{"formula": "KInS2", "sg": "P63/mmc, no. 194", "xc": "the study of doping limits (r2SCAN, against HSE06's band edges)", "n-type doping limit (E_CBM − EF) [eV]": 0.56, "p-type Fermi-level pinning energy above the valence-band maximum [eV]": 0.61}
{"formula": "K2Zn3O4", "sg": "C2/c", "xc": "the study of doping limits (r2SCAN, against HSE06's band edges)", "n-type doping limit (E_CBM − EF) [eV]": -0.36}
{"formula": "SrCu2O2", "sg": "I41/amd, no. 141", "xc": "the study of doping limits (r2SCAN, against HSE06's band edges)", "n-type doping limit (E_CBM − EF) [eV]": 1.65, "p-type Fermi-level pinning energy above the valence-band maximum [eV]": -0.28}
{"formula": "Mg2ZnO3", "sg": "Cmc21", "xc": "the study of doping limits (r2SCAN, against HSE06's band edges)", "n-type doping limit (E_CBM − EF) [eV]": -0.80, "p-type Fermi-level pinning energy above the valence-band maximum [eV]": 0.21}